r2SCAN gives triclinic Na3V5Se10 (P1, #1) a net magnetic moment of 8.00 μB per formula unit.

r2SCAN predicts that Cs2GeF6 (Fm-3m) has a net magnetic moment of 0.00 μB per formula unit.

r2SCAN predicts that olivine-type LiInSiO4 has a net magnetic moment of 0.00 μB per formula unit.

r2SCAN+rVV10 gives TlIn3P4 (P-43m) a net magnetic moment of 0.00 μB per formula unit.

HSE06 predicts that Hg3In2Se6 (R3) has a net magnetic moment of 0.00 μB per formula unit.

HSE06+D3(BJ) gives orthorhombic neptunium(III) iodide (Cmcm, #63) (remark: other calculations of this phase find no net moment) a net magnetic moment of 4.0 μB per formula unit.

TM gives hexagonal ZrMnGaC (P-6m2, #187) (remark: another spin order may be lower) a net magnetic moment of 1.41 μB per formula unit.

r2SCAN+rVV10 gives cubic trilithium phosphide (Pm-3n, #223) a net magnetic moment of 0.00 μB per formula unit.

BLYP predicts that rhombohedral lanthanum orthoferrite (remark: other calculations of this phase find no net moment) has a net magnetic moment of 3.04 μB per formula unit.

OFR2 gives Fe3Co2Pt6Ni (Amm2) (remark: another spin order may be lower) a net magnetic moment of 15.63 μB per formula unit.

PBE predicts that LiMnF3 (R-3c) (remark: not the ground state) has a net magnetic moment of 5.0 μB per formula unit.

PBEsol+SOC predicts that tetragonal iron platinum (P4/nmm, #129) has a net magnetic moment of 3.00 μB per formula unit.

r2SCAN+U gives orthorhombic BaMnSi2O6 (Pmn21, #31) a net magnetic moment of 0.00 μB per formula unit.

PBEsol gives orthorhombic CrPdAs (Pnma, #62) a net magnetic moment of 3.01 μB per formula unit.

PBE gives Co4Cu7Si (P-43m) (remark: another spin order may be lower) a net magnetic moment of 4.58 μB per formula unit.

r2SCAN gives hexagonal ZrTiPt6 (P63/mmc, #194) a net magnetic moment of 0.00 μB per formula unit.

HSE06 gives rhombohedral IGZO (R3m, #160) a net magnetic moment of 0.00 μB per formula unit.

PBE+D3(BJ) predicts that monoclinic TiPtTe4 (P2/m, #10) has a net magnetic moment of 0.22 μB per formula unit.

r2SCAN predicts that hexagonal LaAgSi (P-6m2, #187) has a net magnetic moment of 0.00 μB per formula unit.

HSE06 predicts that hexagonal LiBa2AuBi2 (P-6m2, #187) has a net magnetic moment of 0.00 μB per formula unit.

r2SCAN gives tetragonal K4LiSn2N3 (I4/mmm, #139) a net magnetic moment of 0.00 μB per formula unit.

LDA predicts that hexagonal NiRu2Co (P-6m2, #187) (remark: another spin order may be lower) has a net magnetic moment of 0.72 μB per formula unit.

r2SCAN predicts that monoclinic Fe2Ni3Rh4 (C2/m, #12) has a net magnetic moment of 11.86 μB per formula unit.

r2SCAN+U predicts that Ba3FeMo2O12 (C2/c) has a net magnetic moment of 0.00 μB per formula unit.

PBEsol predicts that cubic MgTiFe4 (F-43m, #216) (remark: doubtful) has a net magnetic moment of 5.32 μB per formula unit.

PBE predicts that orthorhombic IrCo2NiAl4 (Pmmm, #47) (remark: another spin order may be lower) has a net magnetic moment of 0.70 μB per formula unit.

HSE06 predicts that Mg4InPTe4 (P21) has a net magnetic moment of 0.00 μB per formula unit.

r2SCAN gives rhombohedral RuSi4 (R-3m, #166) a net magnetic moment of 0.00 μB per formula unit.

r2SCAN gives cubic Tl3W4O12 (Im-3m, #229) a net magnetic moment of 0.00 μB per formula unit.

r2SCAN predicts that rhombohedral Bi6TaO12 (R-3, #148) has a net magnetic moment of 0.00 μB per formula unit.

MS-B86bl gives hexagonal TaVGe (P-62m, #189) a net magnetic moment of 1.23 μB per formula unit.

r2SCAN predicts that dolomite CaMg(CO3)2 (R-3) has a net magnetic moment of 0.00 μB per formula unit.